DFT results

Ti₂W₃Hf₃C₄ (P3m1, trigonal) by DFT-PBEsol -> unit-cell volume 164.7 Å³, number of atoms in the cell 12, volume per atom 13.73 Å³
GeAs2 (C2/m) by PET-OMat-S (machine-learned potential) -> conventional cell volume (6 atoms) 120.4 Å³, volume per atom 20.07 Å³
AlAg (P4/mmm, tetragonal) by DFT-PBEsol -> unit-cell volume (Z = 4) 130.8 Å³, volume per atom 16.35 Å³
ε-ZrH2 (I4/mmm) by DFT (LDA) -> volume of the unit cell (Z = 2) 52.63 Å³, volume per atom 8.771 Å³
NaPS2 (C2/c) by PET-OMat-S (machine-learned potential) -> cell volume 360.0 Å³, number of atoms in the cell 16
LiLaSn2 (Cmcm) by DFT (r2SCAN) -> unit cell volume 405.1 Å³, number of atoms in the cell 16
AlScP₂ (P3m1, trigonal) by PET-OMAD-S (machine-learned potential) -> cell volume (4 atoms) 91.66 Å³
Ge3Sn3C4 (R3m) by DFT (r2SCAN) -> unit-cell volume (hexagonal axes) 499.0 Å³, number of atoms in the cell 30, volume per atom 16.63 Å³
AgKSe (P4/nmm, tetragonal) by DFT-PBEsol -> cell volume (Z = 2) 150.5 Å³
fluorite-type PrH₂ by BEEF-vdW -> conventional cell volume 173.3 Å³, number of formula units Z 4
Sr2YScAu4Zn4 (C2/m) by HISS -> unit cell volume 543.7 Å³, number of formula units Z 2, volume per atom 22.65 Å³
CS2 (Cmce) by rVV10 -> cell volume V (12 atoms) 297.2 Å³